Crystal  Symmetry  Case  Method  Remark  Result
Sn2AuPdLa  P4/nmm, no. 129  (100) face, slab thickness = 9.2 Å  HSE12  -  computed band gap 0.00 eV
C8H7Cl2NO  P2_1/c, no. 14  -  r2SCAN+rVV10  -  per-atom electron population of the occupied N(2p) states 3.8; VBM-referenced center of mass of the occupied N 2p partial DOS -5.82 eV; per-atom electron population of the occupied Cl(3p) states 5.1; VBM-referenced center of mass of the occupied Cl 3p partial DOS -3.23 eV
ZnBa2O2F2  I4/mmm, no. 139  (110) face, outermost layer a half layer of O, subsurface Ba2ZnF2, from the bulk band edges  r²SCAN  -  surface ionisation energy 3.85 eV
BaPdP2O8  C2/m, no. 12  absolute temperature 300 K  r²SCAN  -  frequency below which phonons contribute 90% of κ_L 331 cm^-1
IrPtZnO6  P-31c, no. 163  -  r²SCAN  -  computed band gap 0.34 eV
C15H17BrO3S  P-1, no. 2  -  r2SCAN+rVV10  -  hole mass m_h at 2° off the b-axis 2.4 m_0
Li2PtI6O18  P3, no. 143  lithium-site magnesium (Mg_{Li}), site 1a: 0 0 0  r2SCAN with HSE06 band edges  -  emission FWHM at 300 K for hole capture in charge state 0 0.64 eV
monoclinic hafnium dioxide  P2_1/c, no. 14  zirconium–strontium defect pair (Zr_{Hf}–Sr_{Hf})  HSE  shallow levels aren't counted  lowest charge at which the defect is stable -2 e
GaMg2AgSe4  I-42m, no. 121  -  r2SCAN+rVV10 shifted to the HSE06 gap  -  refractive index in the long-wavelength limit 2.34; high-frequency relative permittivity 5.46; index of refraction at 589 nm 2.50; static electronic birefringence 0.042; birefringence at a wavelength of 589 nm 0.051; direct optical absorption onset E_onset at 1 μm⁻¹ 2.63 eV
ZnBa2SbN  P2_1/m, no. 11  n-type carriers  r2SCAN with spin–orbit coupling  The undoped crystal's own electrons and holes change the coefficient by 10 μV/K or more up to 10¹⁸ per cm³ at 600 K and up to 10¹⁹ at 900 K, and the second set's often at heavier doping and lower temperature too. Those values, of which some even have their sign reversed, hang on the gap, and on giving electrons and holes the same relaxation time. r2SCAN usually makes a gap too narrow. HSE06 gives these bands a gap of 0.96 eV  Seebeck coefficient at 300 K and a carrier concentration of 1e+18 cm⁻³ -584 μV K⁻¹; Seebeck coefficient at 300 K and a carrier concentration of 1e+19 cm⁻³ -386 μV K⁻¹; Seebeck coefficient at 300 K and a carrier concentration of 1e+20 cm⁻³ -192 μV K⁻¹; Seebeck coefficient at 300 K and a carrier concentration of 1e+21 cm⁻³ -50 μV K⁻¹
Bi3Ag  Imm2, no. 44  -  r2SCAN+rVV10  -  ρλ along the worst axis 19.7 ×10⁻¹⁶ Ω m²
RuAgLi2F8  Cmmm, no. 65  -  r²SCAN  -  magnetization M 0.00 μB/atom